DFT results

r²SCAN predicts that BaCaH$_2$O$_2$At$_2$ (space group Cm, #8) has a conventional cell volume (16 atoms) of 411.1 Å³.
vdW-DF-C09 gives InGa$_3$AsSb$_3$ (space group P3m1, #156) a conventional cell volume of 234.5 Å³, a number of formula units Z of 1 and a volume per atom of 29.32 Å³.
EAM (force field) gives Pt$_2$Co$_5$Ni (space group Immm, #71) a conventional cell volume (16 atoms) of 189.1 Å³.
PBE+D3(BJ) predicts that SnGeSe4 (space group C2/m) has a conventional cell volume (12 atoms) of 287.2 Å³.
r2SCAN+U gives KBa$_{14}$GdNi$_{16}$O$_{32}$ (space group Pm, #6) a conventional cell volume (Z = 1) of 998.4 Å³ and a volume per atom of 15.60 Å³.
LDA gives Hg$_2$SiTe$_4$ (space group I$\bar{4}$2m, #121) a conventional cell volume of 453.3 Å³, a number of atoms in the cell of 14 and a volume per atom of 32.38 Å³.
HISS predicts that TiAuGa$_2$ (space group P4/mmm, #123) has a conventional cell volume of 62.84 Å³ and a number of atoms in the cell of 4.
GGA-PBEsol gives BaCaTe$_4$ (space group P4/nbm, #125) a conventional cell volume (12 atoms) of 401.5 Å³ and a volume per atom of 33.46 Å³.
optB88-vdW predicts that TeCl$_3$ (space group Cm, #8) has a conventional cell volume of 474.1 Å³, a number of formula units Z of 4 and a volume per atom of 29.63 Å³.
r2SCAN+rVV10 gives CsRbAuCl (space group R3m, #160) a conventional cell volume (hexagonal axes) of 484.2 Å³, a number of atoms in the cell of 12 and a volume per atom of 40.35 Å³.
GGA-PBE gives AgCo (space group R$\bar{3}$m, #166) a conventional cell volume (hexagonal axes, 6 atoms) of 88.19 Å³.
r2SCAN+rVV10 predicts that defect chalcopyrite ZnAl$_2$Te$_4$ has a conventional cell volume (14 atoms) of 425.7 Å³.
r²SCAN predicts that NaInSe2 (space group R-3m) has a conventional cell volume (hexagonal axes, 12 atoms) of 289.1 Å³.
GGA-PBEsol gives SmNiGa4 (space group Cmcm) a conventional cell volume (Z = 4) of 405.1 Å³ and a volume per atom of 16.88 Å³.
r²SCAN predicts that Ca5Pd6Sn (space group Immm) has a conventional cell volume of 497.8 Å³ and a number of atoms in the cell of 24.
r²SCAN predicts that ZrTi3Mn2 (space group P4/mmm) has a conventional cell volume of 93.66 Å³ and a number of formula units Z of 1.
EAM (force field) gives Pt8AgAu (space group P2/m) a conventional cell volume of 153.4 Å³ and a number of atoms in the cell of 10.
GGA-PBE predicts that AuCu3-type LaPb$_3$ has a conventional cell volume (4 atoms) of 123.4 Å³.
optB88-vdW predicts that InPS4 (space group I-4) has a conventional cell volume of 294.0 Å³ and a number of atoms in the cell of 12.
r²SCAN predicts that Y$_6$BiAs$_3$S$_2$ (space group C2/m, #12) has a conventional cell volume (24 atoms) of 592.8 Å³.
r²SCAN predicts that TiW$_8$ (space group I4/mmm, #139) has a conventional cell volume (18 atoms) of 284.9 Å³ and a volume per atom of 15.83 Å³.
r²SCAN gives MnRhIr (space group P4/mmm) a conventional cell volume (24 atoms) of 327.8 Å³.
r2SCAN+rVV10 predicts that Co$_3$In$_3$P$_4$ (space group P2$_1$/m, #11) has a conventional cell volume of 331.0 Å³ and a number of atoms in the cell of 20.
HSE06 predicts that TiGeO$_4$ (space group Cmmm, #65) has a conventional cell volume of 117.9 Å³, a number of formula units Z of 2 and a volume per atom of 9.829 Å³.
r2SCAN+rVV10 predicts that C12H16Cl2N2Si (space group P-1) has a conventional cell volume (Z = 1) of 321.8 Å³.
r2SCAN+rVV10 gives rocksalt TaN a conventional cell volume (8 atoms) of 84.48 Å³ and a volume per atom of 10.56 Å³.
r²SCAN predicts that CeEuAu$_2$ (space group P2$_1$/m, #11) has a conventional cell volume of 214.8 Å³, a number of atoms in the cell of 8 and a volume per atom of 26.85 Å³.
GGA-PBEsol gives MgHg$_3$Se$_2$Te$_2$ (space group Cmm2, #35) a conventional cell volume of 497.8 Å³, a number of formula units Z of 2 and a volume per atom of 31.11 Å³.
HSE06 predicts that SrInAs (space group P$\bar{6}$m2, #187) has a conventional cell volume (3 atoms) of 86.90 Å³ and a volume per atom of 28.97 Å³.
LDA predicts that HgCdSTe (space group R3m) has a conventional cell volume (hexagonal axes) of 345.0 Å³ and a number of atoms in the cell of 12.
GGA-PBEsol predicts that IrRh$_3$ (space group I4/mmm, #139) has a conventional cell volume of 109.0 Å³ and a number of atoms in the cell of 8.
GGA-PBEsol gives Ni8ZnHg5Ge2 (space group Amm2) a conventional cell volume (32 atoms) of 446.3 Å³.